{"formula": "NiMnFeS3", "sg": "P21/m", "xc": "r²SCAN+rVV10", "number of electrons in occupied 3p states per S atom": 4.7, "centroid of the occupied S 3p PDOS (EF = 0) [eV]": -4.34}
{"formula": "PdNb2O6", "sg": "C2/c, No. 15", "xc": "r²SCAN", "number of electrons in occupied 4d states per Pd atom": 8.5, "DOS-weighted average of E − E_VBM over occupied Pd 4d states [eV]": -1.78, "number of electrons in occupied 4d states per Nb atom": 2.5, "DOS-weighted average of E − E_VBM over occupied Nb 4d states [eV]": -4.89, "number of electrons in occupied 2p states per O atom": 4.8, "DOS-weighted average of E − E_VBM over occupied O 2p states [eV]": -3.84}